Calculated properties

crystal, space group, functional, result
ZnAu₆Y₂, P3̄m1, r2SCAN, imaginary part of the interband dielectric function at 0.5 eV 84; imaginary part of the interband dielectric function at 0.75 eV 72; imaginary part of the interband dielectric function at 1 eV 44; imaginary part of the interband dielectric function at 1.25 eV 31; imaginary part of the interband dielectric function at 1.5 eV 24; imaginary part of the interband dielectric function at 2 eV 13
Pd₂Sr₃Sb₄, C2/m, r²SCAN+rVV10, imaginary part of the interband dielectric function at 0.5 eV 22; imaginary part of the interband dielectric function at 0.75 eV 18; imaginary part of the interband dielectric function at 1 eV 20; imaginary part of the interband dielectric function at 1.25 eV 19; imaginary part of the interband dielectric function at 1.5 eV 17; imaginary part of the interband dielectric function at 2 eV 11
Ni₄MnMg, F4̄3m, r2SCAN, imaginary part of the interband dielectric function at 0.5 eV 139; imaginary part of the interband dielectric function at 0.75 eV 65; imaginary part of the interband dielectric function at 1 eV 44; imaginary part of the interband dielectric function at 1.25 eV 32; imaginary part of the interband dielectric function at 1.5 eV 24; imaginary part of the interband dielectric function at 2 eV 16
AuY₂, Pnma, r2SCAN, imaginary part of the interband dielectric function at 3 eV 9.1; imaginary part of the interband dielectric function at 5 eV 5.7
YTaN2, Pnma, r2SCAN, imaginary part of the interband dielectric function at 0.5 eV 36; imaginary part of the interband dielectric function at 0.75 eV 27; imaginary part of the interband dielectric function at 1 eV 21; imaginary part of the interband dielectric function at 1.25 eV 17; imaginary part of the interband dielectric function at 1.5 eV 16; imaginary part of the interband dielectric function at 2 eV 17
PdInSb, F-43m, r2SCAN, imaginary part of the interband dielectric function at 0.5 eV 15; imaginary part of the interband dielectric function at 0.75 eV 25; imaginary part of the interband dielectric function at 1 eV 18; imaginary part of the interband dielectric function at 1.25 eV 15; imaginary part of the interband dielectric function at 1.5 eV 14; imaginary part of the interband dielectric function at 2 eV 27
Sn₃Ir₄MgY₂, P4̄m2, r2SCAN, imaginary part of the interband dielectric function at 3 eV 13; imaginary part of the interband dielectric function at 5 eV 7.5
ZnRh₆Mo, P4/mmm, r2SCAN, imaginary part of the interband dielectric function at 3 eV 23; imaginary part of the interband dielectric function at 5 eV 6.0